Within r2SCAN+rVV10, K₇O₂I₂Br (space group I4/mmm) is found to have a mean electron effective mass of 0.39 m_e.
Within r2SCAN meta-GGA, Ca₂FeRhO₆ (space group P-1) is found to have a formation energy of -2.04 eV/atom.
Ca₄Bi₆O₁₃ (space group Amm2) was studied in r2SCAN meta-GGA, where its volume equals 16.3 Å³/atom.
A Gd_In center in InSb (substitution level 1/16) was studied in r2SCAN meta-GGA, where its net spin moment of the cell equals 7 μB and its largest spin moment on one atom equals 6.851 μB.
Au2CuSnTe4 (space group I-42m) was studied in optB88-vdW, where its calculated band gap equals 0.00 eV.
Within r2SCAN+U, CoCr2Ti3(PO4)6 (space group P1) is found to have a calculated least direct gap of 0.66 eV.
Pb₂AlTaO₆ (space group Fm-3m) was studied in MACE-MPA-0 (machine-learned potential), where its bulk modulus equals 166 GPa.
Within r2SCAN with spin–orbit coupling, p-type transport in Mg₃Ti₂O₇ (space group Cmc2₁) is found to have a Seebeck coefficient at 600 K (doping 1e+18 per cm³) of 733 μV/K, a Seebeck coefficient at 600 K (doping 1e+19 per cm³) of 535 μV/K, a Seebeck coefficient at 600 K (doping 1e+20 per cm³) of 339 μV/K and a Seebeck coefficient at 600 K (doping 1e+21 per cm³) of 156 μV/K.
Zn₃In₂S₆ (space group P3m1) was studied in r2SCAN+rVV10 and r2SCAN (remark: signs depend on the cell's orientation), where its piezoelectric strain coefficient (d15) equals -6.4 pC/N, its piezoelectric strain coefficient (d22) equals -0.4 pC/N, its piezoelectric strain coefficient (d31) equals 0.9 pC/N and its piezoelectric strain coefficient (d33) equals -8.2 pC/N.
Within r2SCAN meta-GGA, Y₃MnAl₃Ge₂ (space group P-62m) (remark: not the ground state) is found to have a formation energy of -0.72 eV/atom.
SrLaNi₂Sn₄ (space group Amm2) was studied in r2SCAN meta-GGA, where its electrons per atom (filled shells, La 5d) equals 2.2, its band centre from the Fermi level (filled shells, La 5d) equals -2.26 eV, its electrons per atom (filled shells, La 4f) equals 0.2, its band centre from the Fermi level (filled shells, La 4f) equals -1.51 eV, its electrons per atom (filled shells, Ni 3d) equals 9.0 and its band centre from the Fermi level (filled shells, Ni 3d) equals -1.84 eV.
RbCeMnS₃ (space group Cmcm) was studied in r2SCAN+rVV10, where its quadrupole coupling size (Mn) equals 31.7 MHz and its highest NQR line (Mn) equals 9.27 MHz.
Within r2SCAN meta-GGA, D03-ordered Fe₃Al ((111) plane strained biaxially by +3.6%) (remark: without LO-TO splitting) is found to have a highest zone-center phonon frequency of 362 cm-1.
largely disordered AgSr in contact with a-HfO₂, interfacial oxygen 4.5 nm⁻² was studied in r2SCAN meta-GGA (remark: a learned potential made the glass; this method failed its lab check), where its effective work function equals 3.552 eV.
ZnGa6Al12 (space group R-3) was studied in r2SCAN meta-GGA, where its electrons per atom (filled shells, Al 3p) equals 2.0 and its band centre from the Fermi level (filled shells, Al 3p) equals -4.28 eV.
Within r2SCAN meta-GGA, Ba₂MgZn₄Ge₃ (space group P-4m2) is found to have a bulk modulus of 54 GPa.